Computed values

With PBEsol, we obtain for scheelite LaNbO4 a volume of the conventional unit cell (24 atoms) of 332.2 Å³ and a volume per atom of 13.84 Å³. With HSE06+D3, we obtain for Ga2SeS in P63mc a volume of the conventional unit cell (8 atoms) of 188.4 Å³ and a volume per atom of 23.55 Å³. With rev-vdW-DF2, we obtain for Sc2S2Se in R-3m a volume of the conventional unit cell (hexagonal axes) of 333.3 Å³, a number of atoms in the cell of 15 and a volume per atom of 22.22 Å³. With MACE-MPA-0 (machine-learned potential), we obtain for HfPbO4 in P-4m2 a volume of the conventional unit cell of 73.24 Å³ and a number of atoms in the cell of 6. With PBEsol, we obtain for Lu2S3 in Pnma a volume of the conventional unit cell of 391.3 Å³, a number of formula units Z of 4 and a volume per atom of 19.57 Å³. With HSE06, we obtain for PbTi2O5 in Pmmn a volume of the conventional unit cell (Z = 2) of 227.2 Å³. With r²SCAN+rVV10, we obtain for Ni3Sn in I4/mmm a volume of the conventional unit cell of 99.38 Å³ and a number of atoms in the cell of 8. Calculations on SiO2 in Cc with PBEsol yield a volume of the conventional unit cell (Z = 8) of 372.2 Å³. With PBEsol, we obtain for Pb3Cd2S5 in C2/m a volume of the conventional unit cell of 466.9 Å³ and a number of atoms in the cell of 20. With LDA, we obtain for La2NiP2 in I4/mmm a volume of the conventional unit cell (Z = 2) of 233.0 Å³. Calculations on Nb7Mo5 in Cmmm with r²SCAN yield a volume of the conventional unit cell of 405.6 Å³, a number of atoms in the cell of 24 and a volume per atom of 16.90 Å³. Calculations on LiZnFeF6 in P321 with r²SCAN+U yield a volume of the conventional unit cell (27 atoms) of 287.6 Å³. Calculations on CsHfSb in P4/nmm with SevenNet-l3i5 (machine-learned potential) yield a volume of the conventional unit cell of 257.1 Å³, a number of atoms in the cell of 6 and a volume per atom of 42.85 Å³. With r²SCAN, we obtain for WCo3 in I4/mmm (remark: doubtful) a volume of the conventional unit cell of 92.06 Å³ and a number of atoms in the cell of 8. With PBE+U, we obtain for Bi3FeMo2O12 in C2/c a volume of the conventional unit cell (Z = 4) of 1035 Å³. With r²SCAN, we obtain for CsNi2S2 in I4/mmm a volume of the conventional unit cell (Z = 2) of 207.1 Å³. With r²SCAN, we obtain for LaMo6Se4S4 in P1 a volume of the conventional unit cell of 301.5 Å³, a number of formula units Z of 1 and a volume per atom of 20.10 Å³. Calculations on AcZn2PN4 in I-42m with PBEsol yield a volume of the conventional unit cell (Z = 2) of 196.4 Å³ and a volume per atom of 12.28 Å³. With PBEsol, we obtain for Fe2CoPt in Cmcm a volume of the conventional unit cell (Z = 4) of 195.1 Å³ and a volume per atom of 12.19 Å³. Calculations on VF2 in P-3m1 with r²SCAN+U+rVV10 yield a volume of the conventional unit cell of 36.54 Å³ and a number of atoms in the cell of 3. Calculations on CaI2 in R-3m with r²SCAN+rVV10 yield a volume of the conventional unit cell (hexagonal axes, 9 atoms) of 363.9 Å³. Calculations on BaPbCu4O6 in C2/m with HSE06 yield a volume of the conventional unit cell (Z = 2) of 344.6 Å³. Calculations on Mg7Ag12Ga in R3m with r²SCAN yield a volume of the conventional unit cell (hexagonal axes, 60 atoms) of 1054 Å³ and a volume per atom of 17.56 Å³. Calculations on Mn5F12 in R-3 with r²SCAN+U yield a volume of the conventional unit cell (hexagonal axes) of 666.6 Å³ and a number of formula units Z of 3.